DFT results

- MnNiPtZn (I-4m2): r2SCAN meta-GGA distance between the nearest manganese and nickel atoms 2.62 Å, distance between the nearest manganese and platinum atoms 2.62 Å, distance between the nearest nickel and zinc atoms 2.62 Å
- Cr1 V4 (R-3m), v(Cr)^× defect, supercell size: 35 atoms, chemical potential limit: V-rich: PET-OMAD-S (machine-learned potential) formation energy 2.26 eV
- PaIrS4 (Cccm): r2SCAN meta-GGA main component Vzz of the EFG tensor at Pa -11.0 ×10²¹ V/m²
- GeVO(PO4) (P-1): r2SCAN+U D_calc 3.90 g/cm^3, energy above the convex hull of competing phases 45 meV per atom
- ilmenite-type manganese metastannate: HSE06 hybrid DFT calculated Eg (direct) 2.52 eV, calculated SOC-corrected band gap 2.45 eV
- As2 Ga1 In1 Sr1 (P63mc): r2SCAN meta-GGA calculated band gap Eg 0.22 eV
- Ba2PdTiO6 (Fm-3m), electrons: r2SCAN + SOC (remark: The undoped crystal's own electrons and holes change the coefficient by 10 μV/K or more up to 10¹⁸ per cm³ at 600 K and up to 10¹⁹ at 900 K, and the second set's often at heavier doping and lower temperature too. Those values hang on the gap, and on giving electrons and holes the same relaxation time. r2SCAN usually makes a gap too narrow. HSE06 gives these bands a gap of 2.05 eV) (S²σ/τ)_max at T = 300 K 39 ×10¹⁰ W/(m K² s), (S²σ/τ)_max at T = 600 K 68 ×10¹⁰ W/(m K² s), (S²σ/τ)_max at T = 900 K 94 ×10¹⁰ W/(m K² s)
- Mg2 Se1 Te1 (I-42d): r2SCAN and r2SCAN+rVV10 (remark: signs depend on the cell's orientation) electronic contribution to the Pockels coefficient r63 1.14 pm/V, electronic contribution to the Pockels coefficient r41 1.13 pm/V
- Ag3 La4 Ni1 (P4/mmm): r2SCAN meta-GGA ρλ along the worst axis 15.9 ×10⁻¹⁶ Ω m²
- Ba1 Ga1 Pt2 (Pmmn): r2SCAN meta-GGA R(450 nm) 47 %, R(550 nm) 55 %, R(633 nm) 60 %, R(650 nm) 59 %
- Ag2 O6 Te1 Ti1 (R3), hole carriers: HSE06 + SOC (S²σ/τ)_max at T = 300 K 30 ×10¹⁰ W/(m K² s), (S²σ/τ)_max at T = 600 K 37 ×10¹⁰ W/(m K² s), (S²σ/τ)_max at T = 900 K 36 ×10¹⁰ W/(m K² s)
- In1 Sn1 Ti6 (Pm-3): r2SCAN meta-GGA calculated band gap Eg 0.00 eV
- Bi1 O3 Y1 (R3c), V(O) defect: DD-RSH-CAM (remark: further charges may be stable) (2+/0) thermodynamic transition level above the valence band edge 2.89 eV, (2+/0) thermodynamic transition level below the conduction band edge 2.17 eV
- Co3 Mn2 Zn3 (Pmmm): r2SCAN meta-GGA bulk elastic modulus 142 GPa
- Ba2 Ge1 S2 Te2 (P21/m): r2SCAN+rVV10 Ba a-axis RMS displacement at 298 K 0.129 Å, rms displacement of Ba along the b axis at 298 K 0.120 Å, Ba c-axis RMS displacement at 298 K 0.107 Å, Ge a-axis RMS displacement at 298 K 0.106 Å, rms displacement of Ge along the b axis at 298 K 0.106 Å, Ge c-axis RMS displacement at 298 K 0.107 Å
- tetragonal thallium monoselenide, at the r2SCAN+rVV10 geometry: HSE06 with spin-orbit coupling calculated band gap Eg 0.44 eV [lab value: band gap = 0.73 eV (tetragonal, single crystal, indirect, optical absorption)]